Computed values

r²SCAN shifted to the HSE06 gap + spin-orbit coupling gives K3BiSc2Se6 (#12) a direct absorption edge (α = 1 μm⁻¹) of 2.82 eV, a calculated absorption onset relative to the band gap of 0.09 eV, a direct absorption edge (α = 10 μm⁻¹) of 2.83 eV, an α at 589 nm (direct transitions only) of 0.00 per μm and an ideal solar cell efficiency η (thickness L = 0.5 μm, direct absorption) of 6.5 %.
r²SCAN+rVV10 shifted to the HSE06 gap predicts that C12H14O3 (#2) has a direct absorption edge (α = 1 μm⁻¹) of 5.32 eV, a calculated absorption onset relative to the band gap of 0.10 eV, a direct absorption edge (α = 10 μm⁻¹) of 5.78 eV, an α at 589 nm (direct transitions only) of 0.00 per μm and an ideal solar cell efficiency η (thickness L = 0.5 μm, direct absorption) of 0.0 %.
r²SCAN shifted to the HSE06 gap gives NaSi2BO6 (#15) a direct absorption edge (α = 1 μm⁻¹) of 7.96 eV, a calculated absorption onset relative to the band gap of 0.86 eV, a direct absorption edge (α = 10 μm⁻¹) of 9.11 eV, an α at 589 nm (direct transitions only) of 0.00 per μm and an ideal solar cell efficiency η (thickness L = 0.5 μm, direct absorption) of 0.0 %.
r²SCAN shifted to the HSE06 gap gives K3GdSb2O6 (P-3m1) a direct absorption edge (α = 1 μm⁻¹) of 4.25 eV, a calculated absorption onset relative to the band gap of 0.46 eV, a direct absorption edge (α = 10 μm⁻¹) of 4.48 eV, an α at 589 nm (direct transitions only) of 0.00 per μm and an ideal solar cell efficiency η (thickness L = 0.5 μm, direct absorption) of 0.0 %.
r²SCAN+U shifted to the HSE06 gap predicts that CoAsO2Cl (#11) has a direct absorption edge (α = 1 μm⁻¹) of 4.10 eV, a calculated absorption onset relative to the band gap of 0.34 eV, a direct absorption edge (α = 10 μm⁻¹) of 5.06 eV, an α at 589 nm (direct transitions only) of 0.00 per μm and an ideal solar cell efficiency η (thickness L = 0.5 μm, direct absorption) of 0.1 %.
r²SCAN+U shifted to the HSE06 gap gives LiSrUBr6 (#163) a direct absorption edge (α = 1 μm⁻¹) of 3.25 eV, a calculated absorption onset relative to the band gap of 0.02 eV, a direct absorption edge (α = 10 μm⁻¹) of 3.57 eV, an α at 589 nm (direct transitions only) of 0.00 per μm and an ideal solar cell efficiency η (thickness L = 0.5 μm, direct absorption) of 2.4 %.
r²SCAN+U shifted to the HSE06 gap predicts that MnF2 (P42/nmc) has a direct absorption edge (α = 1 μm⁻¹) of 6.26 eV, a calculated absorption onset relative to the band gap of 1.03 eV, a direct absorption edge (α = 10 μm⁻¹) of 7.26 eV, an α at 589 nm (direct transitions only) of 0.00 per μm and an ideal solar cell efficiency η (thickness L = 0.5 μm, direct absorption) of 0.0 %.
r²SCAN shifted to the HSE06 gap + spin-orbit coupling gives CsTlI2 (#123) a direct absorption edge (α = 1 μm⁻¹) of 3.38 eV, a calculated absorption onset relative to the band gap of 0.51 eV, a direct absorption edge (α = 10 μm⁻¹) of 3.80 eV, an α at 589 nm (direct transitions only) of 0.00 per μm and an ideal solar cell efficiency η (thickness L = 0.5 μm, direct absorption) of 1.6 %.